Calculated properties

YCo2Zn (Pmma)
functional: DFT-LDA
remark: doubtful: it includes the strain energy of another functional's geometry
formation energy: -0.19 eV per atom

NbHfZr₂Se₈ (C2/m)
functional: optB88-vdW
remark: doubtful: it includes the strain energy of another functional's geometry
formation energy: -1.23 eV per atom

Al₃Mn₂Hf₂ (P6/mmm)
functional: HSE
remark: not the ground state
formation energy: -0.17 eV per atom

RbMnO₂Cl₃ (Pcca)
functional: r2SCAN+U+rVV10
formation energy: -1.28 eV per atom

NdRbSeS (R3m)
functional: r2SCAN+rVV10
formation energy: -2.07 eV per atom

Ga2Al3Bi5 (I-4m2)
functional: vdW-DF3-opt1
formation energy: 0.05 eV per atom

NaPoSe₂ (I4₁/amd)
functional: MS2
remark: doubtful: it includes the strain energy of another functional's geometry
formation energy: -0.58 eV per atom

TaInSr₂O₆ (I4/m)
functional: r²SCAN
formation energy: -2.97 eV per atom

NiCd₂TeO₆ (P2₁/c)
functional: r2SCAN+U
formation energy: -1.35 eV per atom

BaZrPb2O6 (P4mm)
functional: HSE
formation energy: -2.13 eV per atom

FeRbCsBr₄ (P-1)
functional: r2SCAN+U+rVV10
formation energy: -1.54 eV per atom

Re₂W₂S₅Te₃ (P3m1)
functional: r2SCAN+rVV10
remark: doubtful: it includes the strain energy of another functional's geometry
formation energy: -0.42 eV per atom

ZnMgCo₄Sc₂ (Amm2)
functional: HSE
formation energy: 0.10 eV per atom

CuAgCa₂F₈ (P-1)
functional: r2SCAN+U
formation energy: -2.91 eV per atom

NiPTe (Pbcn)
functional: r2SCAN+rVV10
formation energy: -0.21 eV per atom

Au₂Ru₃Y₈ (Cmmm)
functional: r²SCAN
formation energy: -0.46 eV per atom

BeLuKF₆ (P2₁/m)
functional: r²SCAN
formation energy: -3.86 eV per atom

Zn₃Ni₄Si (Im-3m)
functional: r²SCAN
formation energy: -0.31 eV per atom

Co₂PdSi₄ (R-3m)
functional: MACE-MPA-0 (machine-learned potential)
formation energy: -0.46 eV per atom

SnAl₃Au₄Sr₂ (P-4m2)
functional: r²SCAN
formation energy: -0.66 eV per atom

Ti2VTeSe4 (P-1)
functional: r2SCAN+rVV10
formation energy: -1.16 eV per atom

NiBF₅ (C2/c)
functional: r2SCAN+U
formation energy: -2.72 eV per atom

MoRh₂O₆ (P4₂/mnm)
functional: r2SCANh
formation energy: -1.44 eV per atom

C₅H₅NCl₂ (P2₁/m)
functional: r2SCAN+rVV10
formation energy: -0.19 eV per atom